Simulation summary

We ran r²SCAN+rVV10 on NaSrBr₃ (R3̄, #148) and found that its mass density is 3.50 g/cm³, its E_hull (compound itself excluded from the hull) is 45 meV/atom and its E_coh is 3.63 eV/atom. When W₂ReB₂C (Cmmm, #65) is calculated with BEEF-vdW, the mass density is 15.47 g/cm³ and the density of states at the Fermi level is 0.38 per eV per atom. When szomolnokite (FeSO₄·H₂O) (C2/c, #15) is calculated with DFT (PBEsol), the mass density is 3.11 g/cm³. Experiment gives it a density of 3.08 g/cm³ (szomolnokite, X-ray density from cell). We ran r²SCAN+rVV10 on RbLiSiP₂ (Cmme, #67) and found that its mass density is 2.68 g/cm³, its E_hull (compound itself excluded from the hull) is -52 meV/atom and its E_coh is 3.54 eV/atom.